Simulation summary

* Sr2YN2 [P-3m1]: PBEsol volume of the unit cell (5 atoms) 108.7 Å³
* TiCrIr6 [P4/mmm]: LDA volume of the unit cell (Z = 1) 108.1 Å³
* Ag2S [P212121]: r²SCAN+D3(BJ)-ATM volume of the unit cell 216.1 Å³, number of atoms in the cell 12, volume per atom 18.01 Å³
* Mn2RuNbO6 [R3]: PBEsol (remark: not the ground state) volume of the unit cell (hexagonal axes, 30 atoms) 324.8 Å³